Y2NiIr4Ga3 (space group P-4m2) by DFT (r2SCAN) -> volume of the conventional unit cell (Z = 1) 174.0 Å³, volume per atom 17.40 Å³
W2Mo2CrC5 (space group Cm) by DFT (r2SCAN) -> volume of the unit cell (Z = 4) 401.6 Å³
seleninyl fluoride (space group Ama2, no. 40) by DFT (r2SCAN) -> cell volume 270.7 Å³, number of formula units Z 4, volume per atom 16.92 Å³
Sr2NiCuP2 (space group P-6m2) by hybrid DFT (HSE06) -> unit-cell volume (Z = 1) 122.0 Å³, volume per atom 20.33 Å³
Ga20 Pt11 U4 (space group C2/m, no. 12) by DFT (r2SCAN) -> unit cell volume (70 atoms) 1204 Å³, volume per atom 17.20 Å³
Ti3ZrRu4 (space group C2/m) by DFT (PBEsol) -> conventional cell volume (32 atoms) 475.0 Å³, volume per atom 14.84 Å³
Ca2 N9 Sc8 (space group R-3m, no. 166) by DFT (r2SCAN) -> unit cell volume (hexagonal axes) 733.0 Å³, number of atoms in the cell 57
Ba2 Eu1 Nb1 O6 (space group C2/m, no. 12) by DFT (r2SCAN) -> unit cell volume (40 atoms) 618.4 Å³
tetragonal strontium tungstate by optPBE-vdW -> volume of the conventional unit cell 365.1 Å³, number of formula units Z 4, volume per atom 15.21 Å³
2H-WSSe by PET-OMat-S+D3(BJ) (machine-learned potential) -> volume of the conventional unit cell 112.4 Å³, number of formula units Z 2
Ag3 Cd2 Eu1 (space group Cmmm, no. 65) by DFT (PBEsol) -> unit-cell volume 258.1 Å³, number of atoms in the cell 12
MgCdTe2 (space group Pmn21) by hybrid DFT (HSE06) -> conventional cell volume (8 atoms) 276.5 Å³
Ir10 Nb1 Zr1 (space group C2/m, no. 12) by DFT (PBEsol) -> unit cell volume (24 atoms) 352.1 Å³
Ca1 Ga2 Ni3 (space group P6/mmm, no. 191) by r2SCAN+rVV10 -> cell volume 263.7 Å³, number of formula units Z 3, volume per atom 14.65 Å³
Ba2CuN2 (space group I4/mmm) by DFT (r2SCAN) -> volume of the conventional unit cell 213.5 Å³, number of formula units Z 2
Rh3 V2 (space group Immm, no. 71) by DFT (PBEsol) -> cell volume V (Z = 2) 133.1 Å³